{"formula": "KYTe2", "sg": "R-3m", "xc": "r²SCAN+rVV10", "u_rms of K along c at 298 K [Å]": 0.129, "rms displacement of K perpendicular to c at 298 K [Å]": 0.143, "u_rms of Y along c at 298 K [Å]": 0.114, "rms displacement of Y perpendicular to c at 298 K [Å]": 0.101, "u_rms of Te along c at 298 K [Å]": 0.107, "rms displacement of Te perpendicular to c at 298 K [Å]": 0.105}
{"formula": "C3Ti2Zr2", "sg": "C2/m", "xc": "r2SCAN meta-GGA", "square root of the a-axis mean-square displacement of C at 298 K [Å]": 0.064, "rms vibrational amplitude of C in the b direction at 298 K [Å]": 0.060, "u_rms of C along c at 298 K [Å]": 0.062}
{"formula": "P2Ru2Yb", "sg": "I4/mmm", "xc": "r2SCAN meta-GGA", "u_rms of Yb along c at 298 K [Å]": 0.068, "rms displacement of Yb perpendicular to c at 298 K [Å]": 0.081, "u_rms of Ru along c at 298 K [Å]": 0.070, "rms displacement of Ru perpendicular to c at 298 K [Å]": 0.051, "u_rms of P along c at 298 K [Å]": 0.070, "rms displacement of P perpendicular to c at 298 K [Å]": 0.062}
{"formula": "O5VY2", "sg": "C2/c", "xc": "r²SCAN+U", "square root of the a-axis mean-square displacement of Y at 298 K [Å]": 0.074, "rms vibrational amplitude of Y in the b direction at 298 K [Å]": 0.083, "u_rms of Y along c at 298 K [Å]": 0.071, "square root of the a-axis mean-square displacement of V at 298 K [Å]": 0.068, "rms vibrational amplitude of V in the b direction at 298 K [Å]": 0.071, "u_rms of V along c at 298 K [Å]": 0.089}
{"formula": "GeO8SrV2", "sg": "C2/c", "xc": "r2SCAN meta-GGA", "square root of the a-axis mean-square displacement of Sr at 298 K [Å]": 0.091, "rms vibrational amplitude of Sr in the b direction at 298 K [Å]": 0.096, "u_rms of Sr along c at 298 K [Å]": 0.114, "square root of the a-axis mean-square displacement of Ge at 298 K [Å]": 0.074, "rms vibrational amplitude of Ge in the b direction at 298 K [Å]": 0.063, "u_rms of Ge along c at 298 K [Å]": 0.073}
{"formula": "O19Sr8V6", "sg": "C2", "xc": "r²SCAN+U", "square root of the a-axis mean-square displacement of Sr at 298 K [Å]": 0.080, "rms vibrational amplitude of Sr in the b direction at 298 K [Å]": 0.076, "u_rms of Sr along c at 298 K [Å]": 0.080, "square root of the a-axis mean-square displacement of V at 298 K [Å]": 0.058, "rms vibrational amplitude of V in the b direction at 298 K [Å]": 0.061, "u_rms of V along c at 298 K [Å]": 0.058}
{"formula": "Cr8GaS16Zn3", "sg": "R3m", "xc": "r2SCAN meta-GGA", "u_rms of Zn along c at 298 K [Å]": 0.089, "rms displacement of Zn perpendicular to c at 298 K [Å]": 0.088, "u_rms of Ga along c at 298 K [Å]": 0.081, "rms displacement of Ga perpendicular to c at 298 K [Å]": 0.080, "u_rms of Cr along c at 298 K [Å]": 0.073, "rms displacement of Cr perpendicular to c at 298 K [Å]": 0.073}
{"formula": "H10MnN4O8S2", "sg": "P-1", "xc": "r²SCAN+U+rVV10", "square root of the a-axis mean-square displacement of H at 298 K [Å]": 0.182, "rms vibrational amplitude of H in the b direction at 298 K [Å]": 0.186, "u_rms of H along c at 298 K [Å]": 0.187, "square root of the a-axis mean-square displacement of S at 298 K [Å]": 0.091, "rms vibrational amplitude of S in the b direction at 298 K [Å]": 0.105, "u_rms of S along c at 298 K [Å]": 0.108}
{"formula": "KPuO2(CO3)", "sg": "P63/mmc", "xc": "r2SCAN meta-GGA", "u_rms of O along c at 298 K [Å]": 0.142, "rms displacement of O perpendicular to c at 298 K [Å]": 0.104}
{"formula": "wurtzite-derived MoN4Zn3", "xc": "r2SCAN meta-GGA", "square root of the a-axis mean-square displacement of Zn at 298 K [Å]": 0.078, "rms vibrational amplitude of Zn in the b direction at 298 K [Å]": 0.079, "u_rms of Zn along c at 298 K [Å]": 0.080, "square root of the a-axis mean-square displacement of Mo at 298 K [Å]": 0.056, "rms vibrational amplitude of Mo in the b direction at 298 K [Å]": 0.057, "u_rms of Mo along c at 298 K [Å]": 0.060}
{"formula": "Se6SnSr5", "sg": "C2/m", "xc": "r²SCAN+rVV10", "square root of the a-axis mean-square displacement of Se at 298 K [Å]": 0.101, "rms vibrational amplitude of Se in the b direction at 298 K [Å]": 0.101, "u_rms of Se along c at 298 K [Å]": 0.102}
{"formula": "Cl18K2MnNb6", "sg": "R-3", "xc": "r²SCAN+U", "u_rms of K along c at 298 K [Å]": 0.192, "rms displacement of K perpendicular to c at 298 K [Å]": 0.236, "u_rms of Mn along c at 298 K [Å]": 0.113, "rms displacement of Mn perpendicular to c at 298 K [Å]": 0.113, "u_rms of Nb along c at 298 K [Å]": 0.086, "rms displacement of Nb perpendicular to c at 298 K [Å]": 0.088}
{"formula": "Al2SiO4F2", "sg": "Pnma", "xc": "r2SCAN meta-GGA", "square root of the a-axis mean-square displacement of O at 298 K [Å]": 0.062, "rms vibrational amplitude of O in the b direction at 298 K [Å]": 0.060, "u_rms of O along c at 298 K [Å]": 0.065, "square root of the a-axis mean-square displacement of F at 298 K [Å]": 0.079, "rms vibrational amplitude of F in the b direction at 298 K [Å]": 0.076, "u_rms of F along c at 298 K [Å]": 0.076}
{"formula": "C3Ca2Na2O9", "sg": "Amm2", "xc": "r2SCAN meta-GGA", "square root of the a-axis mean-square displacement of Na at 298 K [Å]": 0.116, "rms vibrational amplitude of Na in the b direction at 298 K [Å]": 0.096, "u_rms of Na along c at 298 K [Å]": 0.126, "square root of the a-axis mean-square displacement of Ca at 298 K [Å]": 0.091, "rms vibrational amplitude of Ca in the b direction at 298 K [Å]": 0.079, "u_rms of Ca along c at 298 K [Å]": 0.087}
{"formula": "S2Y", "sg": "P21/c", "xc": "r2SCAN meta-GGA", "square root of the a-axis mean-square displacement of Y at 298 K [Å]": 0.086, "rms vibrational amplitude of Y in the b direction at 298 K [Å]": 0.082, "u_rms of Y along c at 298 K [Å]": 0.084, "square root of the a-axis mean-square displacement of S at 298 K [Å]": 0.084, "rms vibrational amplitude of S in the b direction at 298 K [Å]": 0.090, "u_rms of S along c at 298 K [Å]": 0.085}
{"formula": "MgO6TeZn2", "sg": "C2/c", "xc": "r2SCAN meta-GGA", "square root of the a-axis mean-square displacement of Te at 298 K [Å]": 0.068, "rms vibrational amplitude of Te in the b direction at 298 K [Å]": 0.063, "u_rms of Te along c at 298 K [Å]": 0.072, "square root of the a-axis mean-square displacement of O at 298 K [Å]": 0.094, "rms vibrational amplitude of O in the b direction at 298 K [Å]": 0.088, "u_rms of O along c at 298 K [Å]": 0.093}
{"formula": "Zn(NO3)2·2H2O", "sg": "P21/c", "xc": "r²SCAN+rVV10", "square root of the a-axis mean-square displacement of H at 298 K [Å]": 0.192, "rms vibrational amplitude of H in the b direction at 298 K [Å]": 0.191, "u_rms of H along c at 298 K [Å]": 0.211, "square root of the a-axis mean-square displacement of O at 298 K [Å]": 0.118, "rms vibrational amplitude of O in the b direction at 298 K [Å]": 0.146, "u_rms of O along c at 298 K [Å]": 0.128}
{"formula": "LiGaSe2", "sg": "Pna21", "xc": "r2SCAN meta-GGA", "square root of the a-axis mean-square displacement of Li at 298 K [Å]": 0.154, "rms vibrational amplitude of Li in the b direction at 298 K [Å]": 0.149, "u_rms of Li along c at 298 K [Å]": 0.155, "square root of the a-axis mean-square displacement of Ga at 298 K [Å]": 0.107, "rms vibrational amplitude of Ga in the b direction at 298 K [Å]": 0.110, "u_rms of Ga along c at 298 K [Å]": 0.109}
{"formula": "CoMg6MnO8", "sg": "P4/mmm", "xc": "r²SCAN+U", "u_rms of O along c at 298 K [Å]": 0.066, "rms displacement of O perpendicular to c at 298 K [Å]": 0.066}
{"formula": "BiCaClO2", "sg": "P21/m", "xc": "r2SCAN meta-GGA", "square root of the a-axis mean-square displacement of O at 298 K [Å]": 0.122, "rms vibrational amplitude of O in the b direction at 298 K [Å]": 0.095, "u_rms of O along c at 298 K [Å]": 0.092, "square root of the a-axis mean-square displacement of Cl at 298 K [Å]": 0.114, "rms vibrational amplitude of Cl in the b direction at 298 K [Å]": 0.163, "u_rms of Cl along c at 298 K [Å]": 0.127}
{"formula": "apatite-type As3Ba5ClO12", "xc": "r2SCAN meta-GGA", "u_rms of Ba along c at 298 K [Å]": 0.087, "rms displacement of Ba perpendicular to c at 298 K [Å]": 0.100, "u_rms of As along c at 298 K [Å]": 0.083, "rms displacement of As perpendicular to c at 298 K [Å]": 0.083, "u_rms of O along c at 298 K [Å]": 0.118, "rms displacement of O perpendicular to c at 298 K [Å]": 0.126}
{"formula": "BaCdFSb", "sg": "P4/nmm", "xc": "r²SCAN+rVV10", "u_rms of Ba along c at 298 K [Å]": 0.121, "rms displacement of Ba perpendicular to c at 298 K [Å]": 0.100, "u_rms of Cd along c at 298 K [Å]": 0.133, "rms displacement of Cd perpendicular to c at 298 K [Å]": 0.116, "u_rms of Sb along c at 298 K [Å]": 0.109, "rms displacement of Sb perpendicular to c at 298 K [Å]": 0.108}
{"formula": "Sc2Se3", "sg": "R-3", "xc": "r2SCAN meta-GGA", "u_rms of Sc along c at 298 K [Å]": 0.095, "rms displacement of Sc perpendicular to c at 298 K [Å]": 0.093, "u_rms of Se along c at 298 K [Å]": 0.093, "rms displacement of Se perpendicular to c at 298 K [Å]": 0.090}
{"formula": "Ba3O6Se", "sg": "R-3", "xc": "r2SCAN meta-GGA", "u_rms of Ba along c at 298 K [Å]": 0.104, "rms displacement of Ba perpendicular to c at 298 K [Å]": 0.107, "u_rms of Se along c at 298 K [Å]": 0.076, "rms displacement of Se perpendicular to c at 298 K [Å]": 0.073, "u_rms of O along c at 298 K [Å]": 0.143, "rms displacement of O perpendicular to c at 298 K [Å]": 0.138}